First-principles data

Calculations on NiCo3Cr12Nb4Ta4 (C2/m) with SevenNet-l3i5 (machine-learned potential) yield a transverse wave speed cT in a polycrystalline solid of 2.517 km/s and a θD^el of 353.2 K.